First-principles data

Within PBEsol+DMFT, PdIrZr4P2 (Pm) is found to have a Sommerfeld coefficient γ of 11.808 mJ/(mol K²).
CoGdSi (P4/nmm) was studied in PBEsol+DMFT, where its Sommerfeld coefficient γ equals 9.156 mJ/(mol K²).
Zn2TiSi (P4/mmm) (-2% (001) biaxial strain) was studied in PBEsol+DMFT, where its Sommerfeld coefficient γ equals 3.384 mJ/(mol K²).
Within PBEsol+DMFT, Rh2HfAs2 (P-3m1) is found to have a Sommerfeld coefficient γ of 5.280 mJ/(mol K²).
Within PBEsol+DMFT, L12 Ti3Au is found to have a Sommerfeld coefficient γ of 22.112 mJ/(mol K²).
Within PBEsol+DMFT, In2CoSc3 (P4/mmm) (+2.4% (110) biaxial strain) is found to have a Sommerfeld coefficient γ of 16.692 mJ/(mol K²).
Within PBEsol+DMFT, ZnPdAs (F-43m) is found to have a Sommerfeld coefficient γ of 2.490 mJ/(mol K²).
VMg2Sb3 (Cmcm) was studied in PBEsol+DMFT, where its Sommerfeld coefficient γ equals 4.338 mJ/(mol K²).
Within PBEsol+DMFT, Ni4Au (Immm) is found to have a Sommerfeld coefficient γ of 117.00 mJ/(mol K²).
Within PBEsol+DMFT, In2Ni3Pd2 (C2/m) (+4.5% [100]/[010] shear strain) is found to have a Sommerfeld coefficient γ of 18.543 mJ/(mol K²).
ScCoPt2 (P4/mmm) was studied in PBEsol+DMFT, where its Sommerfeld coefficient γ equals 52.24 mJ/(mol K²).
Ni5PdAgBi (Amm2) was studied in PBEsol+DMFT, where its Sommerfeld coefficient γ equals 56.000 mJ/(mol K²).
Ir2CoZn (P4mm) was studied in PBEsol+DMFT, where its Sommerfeld coefficient γ equals 16.796 mJ/(mol K²).
Within PBEsol+DMFT, a 2D slab of Mo2NbSe6 (Cm) (1-layer-thick film) is found to have a Sommerfeld coefficient γ of 16.983 mJ/(mol K²).
Within PBEsol+DMFT, In2V2O7 (C2/m) is found to have a Sommerfeld coefficient γ of 70.55 mJ/(mol K²).
TiZrTe4 (P2/m) was studied in PBEsol+DMFT, where its Sommerfeld coefficient γ equals 5.340 mJ/(mol K²).